Calculations on antifluorite Rb2Se (space group Fm-3m) with r²SCAN yield a polycrystalline shear modulus in the Voigt-Reuss-Hill approximation of 6.71 GPa, a Young's modulus (Voigt–Reuss–Hill average) of 17.55 GPa, an elastic stiffness coefficient c11 of 25.63 GPa, an elastic stiffness coefficient c12 of 10.07 GPa and an elastic stiffness coefficient c44 of 6.07 GPa. Calculations on CrB-type CaSi (space group Cmcm) with PET-OMAD-S (machine-learned potential) yield a polycrystalline shear modulus in the Voigt-Reuss-Hill approximation of 41.01 GPa, a Young's modulus (Voigt–Reuss–Hill average) of 98.13 GPa, a polycrystalline Poisson's ratio ν (Hill average) of 0.197, a polycrystalline P-wave velocity of 6.644 km s⁻¹, a S-wave velocity of the polycrystalline material of 4.083 km s⁻¹ and a Debye characteristic temperature from elastic data of 471.7 K.